With HSE06, we obtain for BaYCuS3 [Cmcm] a theoretical bandgap energy of 2.11 eV.
With HSE06, we obtain for Ca2AlBiO6 [I4/m, No. 87] a theoretical bandgap energy of 3.05 eV.
Calculations on VSi [P2_13, No. 198] with GGA-PBEsol yield a theoretical bandgap energy of 0.00 eV.
Calculations on MnTaTe4 [C2/m] with HSE06 yield a theoretical bandgap energy of 0.00 eV.
Calculations on β-Ga2O3 [C2/m, No. 12] with an optimally tuned hybrid with spin-orbit coupling yield a theoretical bandgap energy of 5.12 eV. When it is measured, the band gap is 4.6 eV (β).
With r2SCAN+rVV10, we obtain for Na2LiSn3N3 [P31m] a theoretical bandgap energy of 1.53 eV.
With HSE06, we obtain for SbVO4 [P2_1/c, No. 14] (remark: not the ground state; doubtful) a theoretical bandgap energy of 1.78 eV.
With GGA-PBEsol, we obtain for ZrPdCuIn [F-43m, No. 216] (on the lattice of TiPdCuIn) a theoretical bandgap energy of 0.00 eV.
Calculations on PtSn(NH3)4Cl6 [Cmce, No. 64] with HSE06 yield a theoretical bandgap energy of 3.26 eV.
With HSE06, we obtain for NaBaAgSnTe2S2 [C2, No. 5] a theoretical bandgap energy of 2.20 eV.
Calculations on Co2Pt [Cm, No. 8] with HSE06 yield a theoretical bandgap energy of 0.00 eV.
Calculations on BaDy2CuO5 [Pnma] with HSE06+D3 (remark: 4f levels left out) yield a theoretical bandgap energy of 3.79 eV.
Calculations on Au8Cd3 [C2/m] (on the lattice of Au8Ag3) with r2SCAN+SOC yield a theoretical bandgap energy of 0.00 eV.
With r²SCAN, we obtain for Sc3Co7Ga2 [R-3m] a theoretical bandgap energy of 0.00 eV.
Calculations on FePdAgAu [P4mm] with HSE06 yield a theoretical bandgap energy of 0.00 eV.
Calculations on Mg5BeNiSe8 [Immm, No. 71] with r2SCAN+rVV10 (remark: doubtful: the gap is so narrow that the bands may be crossed or inverted) yield a theoretical bandgap energy of 0.10 eV.